* Ba2MnS6Ti [R-3m, No. 166]: r²SCAN mean net atomic charge of Ba from Bader analysis 1.55 e, mean net atomic charge of Mn from Bader analysis 1.35 e, mean net atomic charge of Ti from Bader analysis 1.84 e, mean net atomic charge of S from Bader analysis -1.05 e
* Hg2NaO4Tc [I-4m2, No. 119]: r²SCAN+rVV10 energy above the convex hull 122 meV per atom, cohesion energy 3.81 eV per atom, density ρ 5.39 g/cc, formation enthalpy with spin-orbit coupling -1.201 eV per atom
* Co2VSi [Fm-3m]: r²SCAN mean αL (1000 K) 9.6 ppm/K, mean αL (1300 K) 9.7 ppm/K
* Br6HfRb2 [Fm-3m, No. 225]: GGA-PBEsol (remark: doubtful) harmonic mean of the directional hole effective masses 1.114 m_0
* MoSnW [I4/mmm, No. 139], P = 4.5 GPa: HSE min. optical phonon freq. at Γ (imag. as negative) 66.84 1/cm
* AlP3Pt7Sr2 [I-4m2, No. 119]: r²SCAN ΔEf -0.97 eV per atom
* MoS6SnW [Cm, No. 8]: DFT-LDA (remark: doubtful: the gap is so narrow that the bands may be inverted) conduction-band effective mass 0.86 m_0
* CoMnRuSn [F-43m, No. 216]: r²SCAN average Bader volume per Mn atom 11.0 Å3, average Bader volume per Co atom 12.8 Å3, average Bader volume per Ru atom 18.1 Å3, average Bader volume per Sn atom 16.0 Å3
* Au2CuV [P4/mmm, No. 123]: r²SCAN density of states at the Fermi level 0.36 per eV per atom
* Ba2O9SnSrZr2 [P-3m1, No. 164]: SevenNet-0 (machine-learned potential) cell volume per atom 14.9 A^3/atom
* HgNa2Se4Sn [I-4, No. 82]: GGA-PBEsol (remark: doubtful) ε∞ (isotropic average) 6.137, directionally averaged long-wavelength refractive index 2.477
* InPdTi6 [Pm-3, No. 200]: r²SCAN density of states at the Fermi level 1.05 per eV per atom
* MgMoO6Sr2 [C2/m, No. 12]: r²SCAN energy above the convex hull 0.0 meV per atom, cohesion energy 5.70 eV per atom, density ρ 5.28 g/cc
* ordered Mg0.75Zn0.25O [P4/mmm, No. 123], substitutional Al impurity at the Mg site, at (0, 0, 0) on Wyckoff site 1a, growth optimized to form this defect: r²SCAN with HSE06 band edges formation energy (charge +1, Fermi level at VBM) -2.07 eV, formation energy (charge 0, Fermi level at VBM) 2.42 eV
* L12 NbRu3, +2% axial strain along [001] at fixed cross-section: DFT-LDA min. optical phonon freq. at Γ (imag. as negative) 134.7 1/cm
* Ti3TaPd2 [P4/mmm]: r²SCAN+SOC Pd orbital magnetic moment (spin quantization axis along c) 0.001 μ_B, orbital magnetic moment of palladium with spins along the a axis -0.003 μ_B
* AlFeMn [I4mm, No. 107]: r²SCAN density of states at the Fermi level 1.09 per eV per atom
* Sc2Se4Ti [C2/m, No. 12]: r²SCAN ΔEf -1.75 eV per atom
* P-4m2 AlGaAs2(100) [zincblende (110)] on Imma MgB7(010): r²SCAN+rVV10 with HSE06 band edges VBO (film − the substrate) -0.38 eV, CBO (film − the substrate) -0.78 eV
* SnTe2Zn [P3m1, No. 156]: r²SCAN+D3(BJ) (remark: without LO-TO splitting) ω_max(Γ) 214 1/cm
* InO6Sr2Ta [P2_1/c, No. 14]: r²SCAN root mean square displacement (RMSD) of Sr along the crystallographic a axis at 298 K 0.084 Å, rms vibrational amplitude of Sr in the b direction at 298 K 0.088 Å, √⟨u_c²⟩ of Sr at 298 K 0.085 Å, root mean square displacement (RMSD) of In along the crystallographic a axis at 298 K 0.059 Å, rms vibrational amplitude of In in the b direction at 298 K 0.058 Å, √⟨u_c²⟩ of In at 298 K 0.060 Å
* AlPTe2Se2 [P1]: GGA-PBEsol K0 21 GPa
* Ti3Pd4Al [Pmma]: r²SCAN titanium 3d density of states at the Fermi energy per eV per titanium atom 1.33, palladium 4d density of states at the Fermi energy per eV per palladium atom 0.27, aluminum 3p density of states at the Fermi energy per eV per aluminum atom 0.32
* CInSc [R-3m, No. 166], fixed ScInO cell: r²SCAN out-of-plane (c-axis) ρλ product 22.19 10⁻¹⁶ Ω m²